{"compound": "orthorhombic BaGeP", "space_group": "Pmma, #51", "method": "r2SCAN+rVV10", "energy above the ground-state hull [meV/atom]": 123, "cohesive energy [eV atom⁻¹]": 4.05, "DOS at the Fermi level [per eV per atom]": 0.35, "bare Sommerfeld coefficient [mJ/(mol K²)]": 2.46, "crystal density [g/cm³]": 4.74}
{"compound": "tetragonal Sn3NiSr", "space_group": "I4mm, #107", "method": "PBEsol+DMFT", "electronic specific heat coefficient [mJ/(mol K²)]": 4.265}
{"compound": "V4Cr2N3", "space_group": "C2", "system": "on the lattice of Nb2V4N3", "method": "PBEsol+DMFT", "electronic specific heat coefficient [mJ/(mol K²)]": 44.451}
{"compound": "cubic CdDy2S4", "space_group": "Fd-3m, #227", "method": "r2SCAN+rVV10", "constant-volume heat capacity (Cv, 50 K) [J/(mol K)]": 51.1, "constant-volume heat capacity (Cv, 100 K) [J/(mol K)]": 103.6, "constant-volume heat capacity (Cv, 200 K) [J/(mol K)]": 148.4, "constant-volume heat capacity (Cv, 298 K) [J/(mol K)]": 161.7, "constant-volume heat capacity (Cv, 600 K) [J/(mol K)]": 171.5, "constant-volume heat capacity (Cv, 1000 K) [J/(mol K)]": 173.6}
{"compound": "trigonal Ga2BSb3", "space_group": "P3m1, #156", "method": "PET-OMAD-S (machine-learned potential)", "entropy S at T = 298.15 K [J/(mol K)]": 201.96}
{"compound": "orthorhombic Rh3Mn2V", "space_group": "Pmmm, #47", "method": "r2SCAN", "energy above the ground-state hull [meV/atom]": 22, "cohesive energy [eV atom⁻¹]": 5.03, "DOS at the Fermi level [per eV per atom]": 0.56, "bare Sommerfeld coefficient [mJ/(mol K²)]": 7.98, "crystal density [g/cm³]": 9.48}
{"compound": "MnRhPdZn", "space_group": "F-43m", "method": "r2SCAN", "energy above the ground-state hull [meV/atom]": 12, "cohesive energy [eV atom⁻¹]": 4.08, "DOS at the Fermi level [per eV per atom]": 0.26, "bare Sommerfeld coefficient [mJ/(mol K²)]": 2.48, "crystal density [g/cm³]": 9.80}
{"compound": "rhombohedral MoTiC2", "space_group": "R-3m, #166", "method": "PBEsol+DMFT at 600 K with a fixed double counting", "DMFT magnetic-ion character of the band-edge states (lesser of the two edge values, 0 if there is no gap or a broad band defines it) [%]": 0.00, "electronic heat capacity coefficient by DMFT [mJ/(mol K²)]": 3.6}
{"compound": "amorphous Ni45P23Si18Cu14", "method": "r2SCAN", "remark": "a learned potential made the glass", "DOS at the Fermi level [per eV per atom]": 0.37, "unrenormalized Sommerfeld coefficient γ [×10⁻⁴ k_B/K per atom]": 1.05}
{"compound": "rhombohedral BiLuO2", "space_group": "R-3m, #166", "method": "r2SCAN", "energy above the ground-state hull [meV/atom]": 114, "cohesive energy [eV atom⁻¹]": 5.64, "DOS at the Fermi level [per eV per atom]": 0.11, "bare Sommerfeld coefficient [mJ/(mol K²)]": 1.08, "crystal density [g/cm³]": 9.86, "formation energy per atom including spin-orbit coupling [eV atom⁻¹]": -2.530}
{"compound": "tetragonal Sn4In3Mg", "space_group": "P4/mmm, #123", "method": "r2SCAN", "energy above the ground-state hull [meV/atom]": 119, "cohesive energy [eV atom⁻¹]": 2.67, "DOS at the Fermi level [per eV per atom]": 0.44, "bare Sommerfeld coefficient [mJ/(mol K²)]": 8.32, "crystal density [g/cm³]": 6.73, "formation energy per atom including spin-orbit coupling [eV atom⁻¹]": 0.072}
{"compound": "monoclinic Ti2In2O7", "space_group": "C2/m, #12", "method": "r2SCAN", "constant-volume heat capacity (Cv, 50 K) [J/(mol K)]": 33, "constant-volume heat capacity (Cv, 100 K) [J/(mol K)]": 89, "constant-volume heat capacity (Cv, 200 K) [J/(mol K)]": 166, "constant-volume heat capacity (Cv, 298 K) [J/(mol K)]": 208, "constant-volume heat capacity (Cv, 600 K) [J/(mol K)]": 253, "constant-volume heat capacity (Cv, 1000 K) [J/(mol K)]": 266}
{"compound": "orthorhombic Cu5Pd6Cr", "space_group": "Cmmm, #65", "method": "r2SCAN", "energy above the ground-state hull [meV/atom]": 0.0, "cohesive energy [eV atom⁻¹]": 4.10, "DOS at the Fermi level [per eV per atom]": 0.44, "bare Sommerfeld coefficient [mJ/(mol K²)]": 12.5, "crystal density [g/cm³]": 10.38}
{"compound": "NbNi2TeSe2", "space_group": "P21/m", "method": "r2SCAN+rVV10", "energy above the ground-state hull [meV/atom]": 39, "cohesive energy [eV atom⁻¹]": 4.64, "DOS at the Fermi level [per eV per atom]": 0.37, "bare Sommerfeld coefficient [mJ/(mol K²)]": 5.22, "crystal density [g/cm³]": 6.69, "formation energy per atom including spin-orbit coupling [eV atom⁻¹]": -0.553}
{"compound": "rhombohedral Al5Ag12Ca2", "space_group": "R-3m, #166", "method": "r2SCAN", "energy above the ground-state hull [meV/atom]": 25, "cohesive energy [eV atom⁻¹]": 3.15, "DOS at the Fermi level [per eV per atom]": 0.26, "bare Sommerfeld coefficient [mJ/(mol K²)]": 11.4, "crystal density [g/cm³]": 7.06}
{"compound": "tetragonal AuMn2Zr3 (110)", "space_group": "P4/mmm, #123", "system": "6.7 Å film", "method": "PBEsol+DMFT", "electronic specific heat coefficient [mJ/(mol K²)]": 70.20}
{"compound": "doubly substituted AuGa2 (Au → Cu at 1 of 7 Au sites, Ga → In at 6 of 14 Ga sites)", "method": "r2SCAN", "relative formation volume [%]": 0.509, "formation enthalpy [eV/atom]": -0.216, "formation energy relative to competing phases [eV/atom]": 0.026}
{"compound": "cubic RhRuMnZr", "space_group": "F-43m, #216", "method": "r2SCAN", "energy above the ground-state hull [meV/atom]": 30, "cohesive energy [eV atom⁻¹]": 5.73, "DOS at the Fermi level [per eV per atom]": 0.77, "bare Sommerfeld coefficient [mJ/(mol K²)]": 7.24, "crystal density [g/cm³]": 9.27}
{"compound": "cubic Cu3Ti3O", "space_group": "Fd-3m, #227", "method": "r2SCAN", "lattice vibrational entropy at 50 K [J/(mol K)]": 10.5, "lattice vibrational entropy at 100 K [J/(mol K)]": 48.3, "lattice vibrational entropy at 200 K [J/(mol K)]": 126.7, "lattice vibrational entropy at 298 K [J/(mol K)]": 185.5, "lattice vibrational entropy at 600 K [J/(mol K)]": 299.6, "lattice vibrational entropy at 1000 K [J/(mol K)]": 387.1}
{"compound": "rhombohedral CrMn3Se8", "space_group": "R-3m, #166", "method": "r2SCAN+rVV10", "energy above the ground-state hull [meV/atom]": 3, "cohesive energy [eV atom⁻¹]": 3.66, "DOS at the Fermi level [per eV per atom]": 0.27, "bare Sommerfeld coefficient [mJ/(mol K²)]": 7.7, "crystal density [g/cm³]": 5.50}
{"compound": "spinel Ni2GeO4", "method": "r2SCAN+U, quasi-harmonic to first order, at constant pressure, with the electrons' part, if any", "CP (r²SCAN+U, T = 300 K) [J/(mol K)]": 130.9}
{"compound": "SrCa2WN4", "space_group": "Pbca", "method": "r2SCAN", "lattice vibrational entropy at 50 K [J/(mol K)]": 15.2, "lattice vibrational entropy at 100 K [J/(mol K)]": 52.8, "lattice vibrational entropy at 200 K [J/(mol K)]": 127.2, "lattice vibrational entropy at 298 K [J/(mol K)]": 185.6, "lattice vibrational entropy at 600 K [J/(mol K)]": 306.4, "lattice vibrational entropy at 1000 K [J/(mol K)]": 404.0}
{"compound": "LaAu5", "space_group": "F-43m", "method": "r2SCAN", "energy above the ground-state hull [meV/atom]": 25, "cohesive energy [eV atom⁻¹]": 4.04, "DOS at the Fermi level [per eV per atom]": 0.51, "bare Sommerfeld coefficient [mJ/(mol K²)]": 7.14, "crystal density [g/cm³]": 15.25, "formation energy per atom including spin-orbit coupling [eV atom⁻¹]": -0.542}
{"compound": "tetragonal Cr2LaSi2C", "space_group": "P4/mmm, #123", "method": "PBEsol+DMFT", "electronic specific heat coefficient [mJ/(mol K²)]": 19.614}